r2SCAN+rVV10 with HSE06 band edges gives the HfRu(100) (Pm3̄m)/MgO(100) (Fm3̄m) interface (remark: this method failed a lab check: a barrier's change between two metals on one substrate) an n-type Schottky barrier height of 3.18 eV and a p-type Schottky barrier height of 3.51 eV.

r2SCAN with HSE06 band edges predicts that ZrC on 3C-SiC(110) (remark: this method failed its lab check) has an n-type Schottky barrier height of 0.49 eV and a p-type Schottky barrier height of 1.73 eV.

r2SCAN+rVV10 with HSE06 band edges gives the Ca(001)/zircon-structured HfSiO₄(100) interface an n-type Schottky barrier height of 1.44 eV.

r2SCAN+rVV10 with HSE06 band edges gives the Ag₂F(101̄0) (P3̄m1)/ZrSiO₄(110) (I4₁/amd) interface (remark: this method failed a lab check: a barrier's change between two metals on one substrate) an n-type Schottky barrier height of 3.10 eV and a p-type Schottky barrier height of 3.39 eV.

r2SCAN+rVV10 with HSE06 band edges gives the Ru(0001)/Al₂O₃(0001) (corundum type) interface an n-type Schottky barrier height of 5.38 eV.

r2SCAN with HSE06 band edges predicts that the Cd–InAs(001) interface (remark: this method failed a lab check: a barrier's change between two contacts on one III–V crystal; this method failed a lab check: a barrier's change between two nitrides or other such compounds on Si or Ge) has an n-type Schottky barrier height of -0.23 eV and a p-type Schottky barrier height of 0.48 eV.

r2SCAN+rVV10 with HSE06 band edges predicts that Fm-3m TiN(100) on I-42m Cu2CdSnTe4(001) (remark: this method failed a lab check: a barrier's change between two metals on one substrate) has an n-type Schottky barrier height of -0.0425 eV and a p-type Schottky barrier height of 0.555 eV.

r2SCAN+rVV10 with HSE06 band edges gives In(101) on Si3N4(10−10) (β-silicon nitride structure) an n-type Schottky barrier height of 2.76 eV.

r2SCAN+rVV10 with HSE06 band edges predicts that P63/mmc Mg(0001) on Fm-3m Mg2Sn(111) (remark: this method failed a lab check: a barrier's change between two metals on one substrate) has an n-type Schottky barrier height of 0.152 eV and a p-type Schottky barrier height of -0.111 eV.

r2SCAN+rVV10 with HSE06 band edges predicts that the RuAl(110)/matlockite-structured LaOBr(001) interface has an n-type Schottky barrier height of 1.45 eV.

r2SCAN+rVV10 with HSE06 band edges predicts that the MoO₂(100) (P4₂/mnm)/AlInN₂(010) (Pmc2₁) [wurtzite (10-10)] interface (remark: this method failed a lab check: a barrier's change between two metals on one substrate) has an n-type Schottky barrier height of 0.92 eV and a p-type Schottky barrier height of 1.59 eV.

r2SCAN+rVV10 with HSE06 band edges gives the ZrSi(001) (Cmcm)/Lu₂Sn₂O₇(110) (Fd3̄m) interface (remark: this method failed a lab check: a barrier's change between two metals on one substrate) an n-type Schottky barrier height of 0.24 eV and a p-type Schottky barrier height of 4.22 eV.

r2SCAN+rVV10 with HSE06 band edges gives the NiSb₂(010) (Pnnm)/Ag₂ZnSiS₄(010) (Pc) interface (remark: this method failed a lab check: a barrier's change between two metals on one substrate) an n-type Schottky barrier height of 1.52 eV and a p-type Schottky barrier height of 1.46 eV.

r2SCAN+rVV10 with HSE06 band edges predicts that the Sb₂Te(0001) (P3̄m1)/WO₃(001) (P4/nmm) interface (remark: this method failed a lab check: a barrier's change between two metals on one substrate) has an n-type Schottky barrier height of -0.192 eV and a p-type Schottky barrier height of 1.86 eV.

r2SCAN with HSE06 band edges gives the TaGe₂–AlGaN₂(0001) interface (remark: this method failed its lab check) an n-type Schottky barrier height of 1.97 eV and a p-type Schottky barrier height of 2.21 eV.

r2SCAN+rVV10 with HSE06 band edges predicts that the La(111)/Hf-terminated orthorhombic perovskite-structured SrHfO₃(010) interface has an n-type Schottky barrier height of 1.16 eV.

r2SCAN+rVV10 with HSE06 band edges gives the ML MoSSe (S side down)/Nb₂CS₂ interface (remark: this method failed a lab check: a barrier's change between two contacts, against spectra) an n-type Schottky barrier height of 1.16 eV and a p-type Schottky barrier height of 0.792 eV.

r2SCAN+rVV10 with HSE06 band edges gives the ScGe(111) (Cmcm)/BN(0001) (P6₃/mmc) interface (remark: this method failed a lab check: a barrier's change between two metals on one substrate) an n-type Schottky barrier height of 2.71 eV and a p-type Schottky barrier height of 2.80 eV.

r2SCAN+rVV10 with HSE06 band edges predicts that the ML HfSe₂/Sb(011̄2) interface (remark: this method failed a lab check: a barrier's change between two contacts, against spectra) has an n-type Schottky barrier height of 0.208 eV and a p-type Schottky barrier height of 0.928 eV.

r2SCAN+rVV10 with HSE06 band edges gives the LiZn(111) (Fd3̄m)/MgS(100) (Fm3̄m) interface (remark: this method failed a lab check: a barrier's change between two metals on one substrate) an n-type Schottky barrier height of 0.83 eV and a p-type Schottky barrier height of 3.01 eV.

r2SCAN with HSE06 band edges gives the Ca₂In–4H-SiC(0001̄) interface (remark: this method failed its lab check) an n-type Schottky barrier height of 2.58 eV and a p-type Schottky barrier height of 0.56 eV.

r2SCAN+rVV10 with HSE06 band edges gives the Li(100) (Im3̄m)/GeO₂(101̄1) (P3₁21) interface (remark: this method failed a lab check: a barrier's change between two metals on one substrate) an n-type Schottky barrier height of 0.0969 eV and a p-type Schottky barrier height of 5.34 eV.

r2SCAN+rVV10 with HSE06 band edges gives monolayer MoSSe (S side down) on RuO2(110) (remark: this method failed a lab check: a barrier's change between two contacts, against spectra) an n-type Schottky barrier height of 1.009 eV and a p-type Schottky barrier height of 0.938 eV.

r2SCAN+rVV10 with HSE06 band edges predicts that the Ce(111)/C(111) (diamond type) interface has an n-type Schottky barrier height of 3.82 eV.

r2SCAN with HSE06 band edges gives NiAs on InAlP2(001) (remark: this method failed a lab check: a barrier's change between two contacts on one III–V crystal; this method failed a lab check: a barrier's change between two nitrides or other such compounds on Si or Ge) an n-type Schottky barrier height of 1.13 eV and a p-type Schottky barrier height of 1.11 eV.

r2SCAN+rVV10 with HSE06 band edges gives the Ni₃Sn₄(100) (C2/m)/CaNb₂O₆(110) (Pbcn) interface (remark: this method failed a lab check: a barrier's change between two metals on one substrate) an n-type Schottky barrier height of 1.22 eV and a p-type Schottky barrier height of 4.07 eV.

r2SCAN with HSE06 band edges gives the ErGa₃–3C-SiC(110) interface (remark: this method failed its lab check; 4f levels left out) an n-type Schottky barrier height of 0.65 eV and a p-type Schottky barrier height of 1.58 eV.

r2SCAN+rVV10 with HSE06 band edges predicts that Pt(001) on LiTaO3(10−10) (lithium niobate structure) has an n-type Schottky barrier height of 2.18 eV.

DFT-HSE06 predicts that P on the shared Ge/Si sublattice at the interface of Ti₅Si₃(0001) with Si₀.₅Ge₀.₅(111) (1.88×10¹⁴ cm⁻²) (remark: another sort of site lies lower; an idealized interface; the same calculation in r2SCAN failed its lab check) has a barrier height for electrons (ΦB,n) of 0.58 eV and a hole Schottky barrier height of 0.34 eV.

r2SCAN with HSE06 band edges gives Ni2Si on Si(001), with segregated Cl (remark: this method failed its lab check) an n-type Schottky barrier height of 0.53 eV and a p-type Schottky barrier height of 0.59 eV.

r2SCAN+rVV10 with HSE06 band edges gives the LaMg₂(100) (Fd3̄m)/LaOBr(001) (P4/nmm) interface (remark: this method failed a lab check: a barrier's change between two metals on one substrate) an n-type Schottky barrier height of 0.47 eV and a p-type Schottky barrier height of 4.55 eV.

r2SCAN with HSE06 band edges predicts that YCo3 on 6H-SiC(000-1) (remark: this method failed its lab check) has an n-type Schottky barrier height of 1.84 eV and a p-type Schottky barrier height of 1.07 eV.